Simulation summary

Formula & Method & Remark & Result \\
\hline
a-(HfO2)0.72(SiO2)0.222(La2O3)0.058 & r2SCAN with HSE06's shift & a learned potential made the glass & calculated band gap energy by the Tauc method 5.592 eV; n at 633 nm 1.961 \\
amorphous Si70Ge16B14 oxide & r2SCAN with HSE06's shift & a learned potential made the glass & calculated band gap energy by the Tauc method 6.437 eV; n at 633 nm 1.498 \\
amorphous Ta60La29Si6Hf5 oxide & r2SCAN with HSE06's shift & a learned potential made the glass & calculated band gap energy by the Tauc method 4.852 eV; n at 633 nm 2.062 \\
a-Al0.44Hf0.28La0.22Zr0.06O0.78N0.59 & r2SCAN with HSE06's shift & a learned potential made the glass & calculated band gap energy by the Tauc method 3.573 eV; n at 633 nm 2.186 \\
a-Sb42P10Te30Se18 (at.%) & r2SCAN with HSE06's shift & a learned potential made the glass; this method failed a lab check: Tauc gap, between like materials & calculated band gap energy by the Tauc method 0.614 eV \\
a-Si13Sb24Te63 (at.%) & r2SCAN with HSE06's shift & a learned potential made the glass; this method failed a lab check: Tauc gap, between like materials & calculated band gap energy by the Tauc method 0.964 eV \\
a-Ge21As49Te20S10 (at.%) & r2SCAN with HSE06's shift & a learned potential made the glass; this method failed a lab check: Tauc gap, between like materials & calculated band gap energy by the Tauc method 0.742 eV \\